Calculated properties

V4Y3EuO16 (space group C222)
functional: DFT (r2SCAN)
energy above the hull (EAH): 1 meV per atom
cohesive energy: 6.49 eV atom⁻¹
volumetric mass density: 4.52 g/cm3

Ru3Ba2O8 (space group C2/m)
functional: DFT (r2SCAN)
energy above the hull (EAH): 67 meV per atom
cohesive energy: 5.30 eV atom⁻¹
volumetric mass density: 6.03 g/cm3

YGdRb2O4 (space group P-3m1)
functional: DFT (r2SCAN)
energy above the hull (EAH): 1 meV per atom
cohesive energy: 5.53 eV atom⁻¹
volumetric mass density: 5.75 g/cm3

K2SiN2 (space group Ibam)
functional: DFT (r2SCAN)
energy above the hull (EAH): 6 meV per atom
cohesive energy: 3.90 eV atom⁻¹
volumetric mass density: 2.71 g/cm3

Ta6LiO15 (space group Pmc2_1)
functional: DFT (r2SCAN)
energy above the hull (EAH): 91 meV per atom
cohesive energy: 7.13 eV atom⁻¹
volumetric mass density: 7.57 g/cm3
heat of formation with spin-orbit effects included: -2.943 eV atom⁻¹

AgCaF3 (space group Pnma)
functional: DFT (r2SCAN)
energy above the hull (EAH): 69 meV per atom
cohesive energy: 4.46 eV atom⁻¹
volumetric mass density: 4.52 g/cm3

Tl4TeIF (space group P2_1/m)
functional: r2SCAN+rVV10
energy above the hull (EAH): 32 meV per atom
cohesive energy: 2.91 eV atom⁻¹
volumetric mass density: 8.06 g/cm3
heat of formation with spin-orbit effects included: -0.794 eV atom⁻¹

K2Nd(NO3)5·2H2O (space group Fdd2)
functional: DFT (r2SCAN)
remark: 4f levels left out
energy above the hull (EAH): 0.0 meV per atom
volumetric mass density: 2.59 g/cm3

ZnB12H12 (space group P-1)
functional: r2SCAN+rVV10
energy above the hull (EAH): 0.0 meV per atom
cohesive energy: 4.38 eV atom⁻¹
volumetric mass density: 1.52 g/cm3

PtCuCaO4 (space group C2/c)
functional: DFT (r2SCAN)
energy above the hull (EAH): 51 meV per atom
cohesive energy: 4.74 eV atom⁻¹
volumetric mass density: 7.28 g/cm3
heat of formation with spin-orbit effects included: -1.462 eV atom⁻¹

Ta2YRb3O8 (space group P-3m1)
functional: DFT (r2SCAN)
energy above the hull (EAH): 19 meV per atom
cohesive energy: 6.11 eV atom⁻¹
volumetric mass density: 5.28 g/cm3
heat of formation with spin-orbit effects included: -2.898 eV atom⁻¹

12R-Ru3ZrBa4O12
functional: DFT (r2SCAN)
energy above the hull (EAH): 0.0 meV per atom
cohesive energy: 5.79 eV atom⁻¹
volumetric mass density: 6.70 g/cm3